When A-type Gd2O3 is calculated with MACE-MPA-0 (machine-learned potential), the volume of the unit cell (Z = 1) is 72.16 Å³. When monoclinic NiCo2Se4 is calculated with DFT-r2SCAN, the volume of the unit cell is 228.9 Å³ and the number of atoms in the cell is 14. When Ti3Si [Fm-3m] is calculated with DFT (LDA), the volume of the unit cell (16 atoms) is 232.3 Å³. When tetragonal CrCu8 intermetallic [I4/mmm] is calculated with HSEsol, the volume of the unit cell (Z = 2) is 215.6 Å³. When YScTa2O8 [P2] is calculated with DFT (LDA), the volume of the unit cell (12 atoms) is 134.2 Å³ and the volume per atom is 11.18 Å³. When WMo2Si2C5 [P3m1] is calculated with DFT-r2SCAN, the volume of the unit cell (10 atoms) is 118.0 Å³ and the volume per atom is 11.80 Å³. When tetragonal TiRhPtZn intermetallic [I-4m2] is calculated with r2SCAN+SOC, the volume of the unit cell (Z = 2) is 114.0 Å³. We ran MS2 on CsKTaCl6 [I-4m2] and found that its volume of the unit cell is 525.0 Å³ and its number of formula units Z is 2. We ran DFT-r2SCAN on HfZr2Ni4Si4 [Immm] and found that its volume of the unit cell is 309.3 Å³ and its number of formula units Z is 2. We ran DFT (LDA) on cubic CsGeBr3 [Pm-3m] and found that its volume of the unit cell (5 atoms) is 157.7 Å³. We ran DFT-r2SCAN on monoclinic Pb4TiO6 (lead titanium oxide) [Cc] and found that its volume of the unit cell is 836.9 Å³ and its number of formula units Z is 4. We ran MACE-MPA-0 (machine-learned potential) on tetragonal CaZrO3 (calcium zirconium oxide) [P4mm] (remark: doubtful: it relaxed to a cell whose proportions differ from the given one's by over 8%) and found that its volume of the unit cell (Z = 1) is 76.53 Å³. When tetragonal In2PAs [P-4m2] is calculated with DFT-PBEsol, the volume of the unit cell is 214.2 Å³ and the number of formula units Z is 2. We ran DFT-r2SCAN on orthorhombic Hf2PbGeO8 [Cmm2] and found that its volume of the unit cell is 289.5 Å³, its number of formula units Z is 2 and its volume per atom is 12.06 Å³. When tetragonal Tl4Se5Te [I4/m] is calculated with DFT-r2SCAN, the volume of the unit cell is 563.0 Å³, the number of atoms in the cell is 20 and the volume per atom is 28.15 Å³. When rhombohedral CaSiO3 [R-3c] is calculated with DFT-PBEsol, the volume of the unit cell (hexagonal axes, Z = 6) is 277.8 Å³ and the volume per atom is 9.260 Å³.